crystal, symmetry, method, atomic volume [Å^3/atom]
Au2GaBi2, No. 12, r²SCAN, 23.7
Ca3RhBi3, P-3m1, r²SCAN, 29.6
Ni12PtSb3, No. 123, r²SCAN, 12.4
Sr8SnBi5, No. 82, r2SCAN+rVV10, 37.0